{"compound": "AgIn3Se5", "space_group": "P1, #1", "system": "electron carriers", "method": "r2SCAN + spin-orbit coupling", "peak thermoelectric power factor per relaxation time at 300 K [×10¹⁰ W/(m K² s)]": 1.3, "peak thermoelectric power factor per relaxation time at 600 K [×10¹⁰ W/(m K² s)]": 3.6, "peak thermoelectric power factor per relaxation time at 900 K [×10¹⁰ W/(m K² s)]": 6.5}
{"compound": "CrNi5", "space_group": "Cmmm", "method": "r2SCAN", "net spin moment [μB per atom]": 0.85}
{"compound": "Ca2ZnAl", "space_group": "P4/mmm, #123", "method": "r2SCAN", "ε_1 at 633 nm": -3.1, "imaginary part of the dielectric function at 633 nm": 13}
{"compound": "MgSn2O5", "space_group": "Cmcm, #63", "system": "Sn_Mg center, Δμ at the growth limit of lowest defect ΔH_f", "method": "r2SCAN with HSE06 band edges", "remark": "further charges may be stable", "energy of formation for net charge +2 with the electron chemical potential at the VBM [eV]": -5.12}